Computed values

Formula; Symmetry; Case; measured; Theory; Remark; Result
SrPbTeO6; P312; -; -; DD-RSH-CAM with spin-orbit coupling; -; computed band gap 5.0 eV
Y2ScInS6; R3; Sn on In's site, in the growth that favours it most; -; r2SCAN with HSE06 band edges; -; "defect formation energy of the +1 charge state for EF at the valence band edge -1.28 eV; defect formation energy of the 0 charge state for EF at the valence band edge 0.43 eV; defect formation energy of the -1 charge state for EF at the valence band edge 2.18 eV"
MoSi2-type Hf2Cu; -; -; a = 3.17, c = 11.133 Å (MoSi2 type); MS2; -; "length of lattice vector a 3.137 angstrom; c-axis length 10.990 angstrom"
sodium hexafluorotantalate (NaTaF6); Fm-3m; -; -; MS-B86bl; -; formation energy -3.1 eV per atom
ScTi2N3; Immm; -; -; DFT-r2SCAN; -; "(1/ρ)(dρ/dT) at 300 K 0.45 % per K; specific electrical resistance at 77 K 1.3 uOhm cm; ρ_wire (8 nm, 300 K, best of three axes) 25 uOhm cm; current-weighted carrier mean free path ℓ (300 K) 5.0 nm; τ_Drude (300 K) 7.0 fs; Wiedemann–Franz estimate of κe at T = 300 K 39 W/mK"
Fm-3m ZrC(100) on Fm-3m BaSe(100), fit 2; -; -; -; r2SCAN+rVV10; this method failed a lab check: work of separation; W_sep 0.584 J/m^2
CuGa (210); Pnma; -; -; RPBE; -; vacuum work function 4.2 eV
ZrMn2O6; P-31m; -; -; SevenNet-0 (machine-learned potential); not the ground state; "C44 96.86 GPa; ν (Hill average) 0.341; polycrystalline longitudinal sound velocity 8.160 km s⁻¹; polycrystalline transverse sound velocity 4.011 km s⁻¹; Debye temperature derived from elastic moduli 605.3 K"